MgPo [P6_3mc] by r2SCAN with spin-orbit coupling → Rashba coupling strength α_R at the bottom of the conduction band in r2SCAN 0.13 eV Å, single-axis share of the spin texture at the conduction band minimum in r²SCAN 50 %, r2SCAN overall share of conduction-band-edge spins along a single axis 50 %, valley splitting at the valence band maximum (r2SCAN) 0.000 meV
Hg3Ga2Te5Br2 [Amm2] by r2SCAN with spin-orbit coupling → Rashba coupling strength α_R at the bottom of the conduction band in r2SCAN 1.34 eV Å, single-axis share of the spin texture at the conduction band minimum in r²SCAN 95 %, r2SCAN overall share of conduction-band-edge spins along a single axis 95 %, valley splitting at the valence band maximum (r2SCAN) 0.000 meV